First-principles data

r²SCAN+U run on monoclinic potassium chromium trifluoride finished: net moment per formula unit = 0.00 μB
LDA (VWN) run on Ti2CrIr2NiIn2 in P-4m2 (remark: another spin order may be lower) finished: total spin moment per formula unit = 1.10 μB
DFT-r2SCAN run on Lu2Fe24C in P4/mmm finished: total magnetic moment per formula unit = 60.08 μB
r²SCAN+U run on K2LaPu3O12 in C2/m finished: total spin moment = 3.00 μB/formula unit
r²SCAN+U+rVV10 run on Cr(HSeO3)(SeO3)·2H2O in Pc finished: total spin moment per formula unit = 3.00 μB
DFT-r2SCAN run on LaPt2B in P6_222 finished: magnetic moment per formula unit = 0.00 μB
r²SCAN+rVV10 run on InGeS in P3m1 finished: magnetic moment = 0.00 μB per formula unit
DFT-r2SCAN run on MnCuZn6 in Fm-3m (remark: not the ground state) finished: total magnetic moment = 3.00 μB/formula unit
DFT-PBEsol run on Ac2CuTl in P4/mmm finished: net magnetic moment = 0.00 μB/formula unit
DFT-HSE06 run on nickel orthosilicate spinel finished: total spin moment = 0.00 μB/formula unit
r²SCAN+U run on Cr2ZrO4 in I41/a finished: net moment per formula unit = 0.00 μB
MS-PBEl run on V3SeS3 in Cm (remark: another spin order may be lower) finished: magnetic moment = 6.99 μB per formula unit
DFT-r2SCAN run on Lu2Si2O7 in P21/c finished: magnetic moment = 0.00 μB/formula unit
SCAN run on BaCaRu2O6 in I-42m finished: magnetic moment = 0.00 μB/formula unit
optB88-vdW run on Ag4Au5Mn in P2/m (remark: not the ground state) finished: net magnetic moment = 4.18 μB/formula unit
HISS run on Sr2MnI6 in P-31m (remark: another spin order may be lower) finished: total spin moment = 5.00 μB per formula unit